First-principles data

## monoclinic Gd2NiPtO6 (P2_1/c, no. 14)
PBE+U results
volume of the unit cell: 241.2 Å³
number of formula units Z: 2

## Zn2H4C(CO3)(OH)2 (Cmm2)
DFT (r2SCAN) results
volume of the unit cell: 318.9 Å³
number of atoms in the cell: 30

## YAl3 (R-3m)
DFT (r2SCAN) results
volume of the unit cell (hexagonal axes): 228.9 Å³
number of atoms in the cell: 12
volume per atom: 19.07 Å³

## monoclinic Au4ZnSn (P2/m, no. 10)
DFT (r2SCAN) results
volume of the unit cell: 110.2 Å³
number of atoms in the cell: 6
volume per atom: 18.37 Å³

## rhombohedral Y2CSe (R-3m, no. 166)
hybrid DFT (HSE06) results
volume of the unit cell (hexagonal axes, Z = 3): 240.6 Å³
volume per atom: 20.05 Å³

## pyrochlore Y2Mn2O7
DFT (r2SCAN) results
volume of the unit cell: 969.8 Å³
number of atoms in the cell: 88

## Na2CrF4 (P21/c)
r2SCAN+U results
volume of the unit cell: 177.0 Å³
number of atoms in the cell: 14

## rocksalt tin antimonide (Fm-3m, no. 225)
DFT-PBEsol results
volume of the unit cell (Z = 4): 225.6 Å³

## hexagonal Y3Co8Sn4 (P6_3mc, no. 186)
DFT (r2SCAN) results
volume of the unit cell: 512.7 Å³
number of atoms in the cell: 30
volume per atom: 17.09 Å³

## SnSeTe (P3m1)
optB88-vdW results
volume of the unit cell (3 atoms): 87.97 Å³

## monoclinic TiRu3O8 (C2/m, no. 12)
MACE-MPA-0 (machine-learned potential) results
volume of the unit cell: 262.1 Å³
number of formula units Z: 2
volume per atom: 10.92 Å³

## orthorhombic Zr2Ta2SiGe (Imma, no. 74)
DFT-PBEsol results
volume of the unit cell: 431.5 Å³
number of formula units Z: 4
volume per atom: 17.98 Å³

## monoclinic Pb2NbO2(SeO3)2Cl (P2_1, no. 4)
rVV10 results
volume of the unit cell: 471.2 Å³
number of formula units Z: 2

## rhombohedral magnesium telluride (R3m, no. 160)
PBEsol+D3(BJ) results
volume of the unit cell (hexagonal axes): 579.2 Å³
number of atoms in the cell: 18

## cubic Zr3CdN (Pm-3m, no. 221)
DFT (r2SCAN) results
volume of the unit cell: 91.00 Å³
number of atoms in the cell: 5

## HfV5C3N3 (P3m1)
MACE-MPA-0 (machine-learned potential) results
volume of the unit cell (Z = 1): 112.4 Å³